Simulation summary

Task: estimate the r2SCAN+D3(BJ) result for monoclinic ScAlO₃ (space group P2₁/m, #11).
Answer: ε_s 9.6

Task: estimate the r²SCAN result for rhombohedral Li₄GaRh₃O₈ (space group R3̄m, #166).
Answer: hole effective mass in the ab plane 2.2 m0 and hole mass parallel to the c-axis 4.5 m0

Task: estimate the HSE06+SOC result for free carriers (electrons) in orthorhombic Ba₃SrSi₂ (space group Pmc2₁, #26).
Answer: thermopower S with 1e+18 carriers/cm³ at 300 K -418 uV/K, thermopower S with 1e+19 carriers/cm³ at 300 K -226 uV/K, thermopower S with 1e+20 carriers/cm³ at 300 K -77 uV/K and thermopower S with 1e+21 carriers/cm³ at 300 K -35 uV/K

Q: What does r2SCAN+U give for tetragonal Mg₃₀FeVO₃₂ (space group P4/mmm, #123)?
A: The cell volume per atom is 9.4 A^3/atom.